{"formula": "Co5PdSe8", "sg": "F-43m", "xc": "r2SCAN", "energy above hull [meV/atom]": 13, "cohesive energy [eV/atom]": 3.76, "states at Fermi level [per eV per atom]": 0.39, "unenhanced Sommerfeld coefficient [mJ/(mol K²)]": 12.9, "density [g/cm³]": 6.84}
{"formula": "MgHf", "sg": "P-3m1", "xc": "r2SCAN", "energy above hull [meV/atom]": 45, "cohesive energy [eV/atom]": 4.00, "states at Fermi level [per eV per atom]": 0.54, "unenhanced Sommerfeld coefficient [mJ/(mol K²)]": 2.54, "density [g/cm³]": 7.44, "formation energy with spin-orbit coupling [eV/atom]": 0.036}
{"formula": "Hf₃Se", "sg": "Cmcm", "xc": "r2SCAN", "energy above hull [meV/atom]": 64, "cohesive energy [eV/atom]": 6.04, "states at Fermi level [per eV per atom]": 0.55, "unenhanced Sommerfeld coefficient [mJ/(mol K²)]": 5.16, "density [g/cm³]": 12.76, "formation energy with spin-orbit coupling [eV/atom]": -0.635}
{"formula": "La5U2S12", "sg": "C2/m", "xc": "r2SCAN+rVV10", "energy above hull [meV/atom]": 97, "cohesive energy [eV/atom]": 5.89, "states at Fermi level [per eV per atom]": 0.08, "unenhanced Sommerfeld coefficient [mJ/(mol K²)]": 3.4, "density [g/cm³]": 4.94, "formation energy with spin-orbit coupling [eV/atom]": -2.213}
{"formula": "Hf₂O", "sg": "Pnnm", "xc": "r2SCAN", "energy above hull [meV/atom]": 51, "cohesive energy [eV/atom]": 7.07, "states at Fermi level [per eV per atom]": 0.25, "unenhanced Sommerfeld coefficient [mJ/(mol K²)]": 1.74, "density [g/cm³]": 13.55, "formation energy with spin-orbit coupling [eV/atom]": -1.880}
{"formula": "SrAl2H2", "sg": "P-3m1", "xc": "r2SCAN", "energy above hull [meV/atom]": 29, "cohesive energy [eV/atom]": 3.10, "states at Fermi level [per eV per atom]": 0.05, "unenhanced Sommerfeld coefficient [mJ/(mol K²)]": 0.55, "density [g/cm³]": 2.82}
{"formula": "Ag₆SbBr₁₂", "sg": "R-3", "xc": "r2SCAN+rVV10", "energy above hull [meV/atom]": 40, "cohesive energy [eV/atom]": 2.48, "states at Fermi level [per eV per atom]": 0.36, "unenhanced Sommerfeld coefficient [mJ/(mol K²)]": 16.0, "density [g/cm³]": 5.44, "formation energy with spin-orbit coupling [eV/atom]": -0.392}
{"formula": "Ba2Cu4SnSb3", "sg": "P-4m2", "xc": "r2SCAN", "energy above hull [meV/atom]": 5, "cohesive energy [eV/atom]": 3.58, "states at Fermi level [per eV per atom]": 0.31, "unenhanced Sommerfeld coefficient [mJ/(mol K²)]": 7.2, "density [g/cm³]": 7.14, "formation energy with spin-orbit coupling [eV/atom]": -0.523}
{"formula": "GdPt2In", "sg": "P63/mmc", "xc": "r2SCAN", "energy above hull [meV/atom]": 0.0, "cohesive energy [eV/atom]": 5.48, "states at Fermi level [per eV per atom]": 0.48, "unenhanced Sommerfeld coefficient [mJ/(mol K²)]": 4.48, "density [g/cm³]": 13.41, "formation energy with spin-orbit coupling [eV/atom]": -0.997}
{"formula": "Mg₈NiIn₂", "sg": "Immm", "xc": "r2SCAN", "energy above hull [meV/atom]": 24, "cohesive energy [eV/atom]": 2.19, "states at Fermi level [per eV per atom]": 0.37, "unenhanced Sommerfeld coefficient [mJ/(mol K²)]": 9.5, "density [g/cm³]": 3.47}
{"formula": "Nb2RuIr3", "sg": "Cmmm", "xc": "r2SCAN", "energy above hull [meV/atom]": 0.0, "cohesive energy [eV/atom]": 7.35, "states at Fermi level [per eV per atom]": 0.41, "unenhanced Sommerfeld coefficient [mJ/(mol K²)]": 5.82, "density [g/cm³]": 15.78, "formation energy with spin-orbit coupling [eV/atom]": -0.592}
{"formula": "AgSBr₃", "sg": "P-1", "xc": "r2SCAN+rVV10", "energy above hull [meV/atom]": 48, "cohesive energy [eV/atom]": 2.30, "states at Fermi level [per eV per atom]": 0.28, "unenhanced Sommerfeld coefficient [mJ/(mol K²)]": 3.30, "density [g/cm³]": 4.58}
{"formula": "Ba₂Zn₃In₅", "sg": "Ibam", "xc": "r2SCAN", "energy above hull [meV/atom]": 24, "cohesive energy [eV/atom]": 2.49, "states at Fermi level [per eV per atom]": 0.38, "unenhanced Sommerfeld coefficient [mJ/(mol K²)]": 8.9, "density [g/cm³]": 6.56}
{"formula": "Ag₂PbRuBr₈", "sg": "P2/m", "xc": "r2SCAN+rVV10", "energy above hull [meV/atom]": 18, "cohesive energy [eV/atom]": 2.87, "states at Fermi level [per eV per atom]": 0.30, "unenhanced Sommerfeld coefficient [mJ/(mol K²)]": 8.4, "density [g/cm³]": 5.73, "formation energy with spin-orbit coupling [eV/atom]": -0.515}
{"formula": "TiNb11", "sg": "Cmmm", "xc": "r2SCAN", "energy above hull [meV/atom]": 11, "cohesive energy [eV/atom]": 6.28, "states at Fermi level [per eV per atom]": 1.50, "unenhanced Sommerfeld coefficient [mJ/(mol K²)]": 42.5, "density [g/cm³]": 8.25}
{"formula": "Ni3IrSb8", "sg": "P2/m", "xc": "r2SCAN", "energy above hull [meV/atom]": 29, "cohesive energy [eV/atom]": 3.70, "states at Fermi level [per eV per atom]": 0.35, "unenhanced Sommerfeld coefficient [mJ/(mol K²)]": 9.8, "density [g/cm³]": 8.61, "formation energy with spin-orbit coupling [eV/atom]": -0.241}